## CaZnO₂ (#26)
an optimally tuned hybrid with spin-orbit coupling results
calculated bandgap energy: 4.46 eV

## Mg₃ZrPt₄ (#123)
r²SCAN results
Zr spin moment magnitude (with SOC): 0.26 μ_B

## La12Rh2Ir5 (C2/m)
r²SCAN results
ρλ along the worst axis: 40.3 ×10⁻¹⁶ Ω m²

## Ba₂LaRuO₆ (#148), (0001) in-plane biaxial strain of +0.75%
HSE06 results
remark: not the ground state
softest optical mode frequency at q = 0 (negative if unstable): 56.37 cm⁻¹

## BeCd₃Te₃Se (#160)
BEEF-vdW results
mean atomic volume: 31.5 Å³/atom

## MnAgZn (P4/nmm)
r²SCAN results
compression modulus: 94 GPa

## Mn₂Pd₄InAs (#166)
HSE06 results
calculated bandgap energy: 0.00 eV

## NiZnAl2 (Fm-3m)
r²SCAN results
net magnetization: 0.00 μB per atom

## GdBi2O4F (P4/mmm)
r²SCAN results
electric field gradient Vzz at F: -1.10 ×10²¹ V/m²
η of the EFG at F: 0.00

## potassium monouranate (#139)
r²SCAN results
ratio of bulk modulus to shear modulus: 2.18
longitudinal speed of sound: 4.60 km s⁻¹
S-wave velocity VS: 2.46 km s⁻¹
Debye sound velocity vD: 2.75 km s⁻¹
θ_Debye: 313 K
minimum lattice thermal conductivity κ_min: 0.78 W/m·K

## tetragonal dibarium magnesium disilicate, barium vacancy, growth conditions most conducive to defect formation
r²SCAN with HSE06 band edges results
remark: further charges may be stable
ΔEf(q = -1) with the Fermi energy at the VBM: 5.34 eV
ΔEf(q = -2) with the Fermi energy at the VBM: 7.75 eV

## β-K2Te2 (P63/mmc)
r²SCAN and r²SCAN+rVV10 results
ε(0): 6.8

## Ba₁₄SrPd (#38)
r²SCAN results
mean Bader atomic volume of barium: 61.9 Å3
mean Bader atomic volume of strontium: 71.4 Å3
mean Bader atomic volume of palladium: 48.6 Å3

## tripotassium vanadate (#198)
r²SCAN+U results
net magnetization: 0.00 μB per atom

## CdGa₄As₄S (#160), substitutional magnesium on the gallium site, 3a position (0, 0, 0.6), optimal growth conditions for forming this defect
r²SCAN with HSE06 band edges results
ΔEf(q = 0) with the Fermi energy at the VBM: 1.29 eV
ΔEf(q = -1) with the Fermi energy at the VBM: 1.33 eV

## C₂₀H₃₂Ag₂N₆O₆P₂ (#2)
r²SCAN+rVV10 results
closest O–H contact distance: 0.98 angstrom
closest C–H contact distance: 1.08 angstrom
closest C–O contact distance: 1.25 angstrom
shortest C–C distance: 1.39 angstrom
closest C–N contact distance: 1.45 angstrom
closest C–P contact distance: 1.85 angstrom